{"compound": "NaSnN", "space_group": "P63mc, no. 186", "system": "300 K", "method": "r²SCAN+rVV10", "a-axis lattice thermal conductivity of a single 100 nm grain [W/(m·K)]": 14, "intragrain lattice thermal conductivity along b for a grain size of 100 nm [W/(m·K)]": 14, "single-grain lattice thermal conductivity κl (c axis, 100 nm grain) [W/(m·K)]": 2.2}
{"compound": "GeI2", "space_group": "R-3m", "method": "r²SCAN+rVV10", "lowest optical-branch frequency at the BZ center (negative for an imaginary mode) [cm-1]": 58.68}
{"compound": "Ca9Nb7O24", "space_group": "P-1, no. 2", "method": "r²SCAN", "crystal density [g/cc]": 4.66, "E_compound − E_competing phases [meV per atom]": 46, "energy of cohesion [eV/atom]": 6.42, "density of states at the Fermi level [per eV per atom]": 0.12}
{"compound": "silver thiophosphate (Ag3PS4)", "space_group": "Pmn21, no. 31", "system": "(110) surface plane, Ag termination above AgS2, from the bulk band edges", "method": "r²SCAN", "surface ionization potential (IP) [eV]": 5.48}
{"compound": "V4PdZn", "space_group": "P4/mmm", "method": "PBEsol", "lowest optical-branch frequency at the BZ center (negative for an imaginary mode) [cm-1]": 64.36}
{"compound": "SrGaAtO6", "space_group": "P-31c, no. 163", "method": "r²SCAN", "me* in the ab plane [m_e]": 0.60, "electron effective mass along [001] [m_e]": 1.1}
{"compound": "Ac3S4", "space_group": "I-43d, no. 220", "method": "r²SCAN", "ΔEf [eV/atom]": -2.43}
{"compound": "FeGa2Se4", "space_group": "P-42m, no. 111", "system": "300 K", "method": "r²SCAN", "a-axis lattice thermal conductivity of a single 100 nm grain [W/(m·K)]": 6.2, "intragrain lattice thermal conductivity along b for a grain size of 100 nm [W/(m·K)]": 6.2, "single-grain lattice thermal conductivity κl (c axis, 100 nm grain) [W/(m·K)]": 4.2}
{"compound": "Zr8C3N2(221) slab", "space_group": "C2/m, no. 12", "system": "Zr8C3N2 termination above Zr8C3N2", "method": "r²SCAN", "mean in-plane tensile surface stress [N/m]": 2.5}
{"compound": "Rb2Pt3CmS6", "space_group": "Fmmm", "method": "r²SCAN+rVV10", "ΔEf [eV/atom]": -1.13}
{"compound": "SrCaBi4O8", "space_group": "Cm, no. 8", "system": "under biaxial strain of +1.2% in the (100) plane", "method": "r²SCAN+D3(BJ)", "cell volume per atom [Å^3/atom]": 17.7}
{"compound": "MoFe4Rh", "space_group": "F-43m", "method": "r²SCAN", "ratio of absorption cross-section to particle volume for a small sphere suspended in water at wavelengths of 400 to 700 nm [μm²/μm³]": 9.6, "ratio of absorption cross-section to particle volume for a small sphere suspended in water at wavelengths of 700 to 1350 nm [μm²/μm³]": 3.2}